First-principles data

At the DFT-r2SCAN level, C15 ScAl2 (Fd-3m) shows a mean Bader charge (Sc) of 1.36 e and a mean Bader charge (Al) of -0.68 e.
At the r2SCAN+rVV10 level, C13H19N3S2 (P-1) shows a mean Bader charge (C) of 0.13 e, a mean Bader charge (H) of 0.06 e, a mean Bader charge (N) of -0.98 e and a mean Bader charge (S) of 0.09 e.
According to DFT-r2SCAN, CmSiS3 (P21/c) has a mean Bader charge (Cm) of 1.93 e, a mean Bader charge (Si) of 2.02 e and a mean Bader charge (S) of -1.32 e.
At the DFT-r2SCAN level, CaScGa2Al2 (P-3m1) shows a mean Bader charge (Ca) of 1.33 e, a mean Bader charge (Sc) of 1.39 e, a mean Bader charge (Ga) of -2.06 e and a mean Bader charge (Al) of 0.70 e.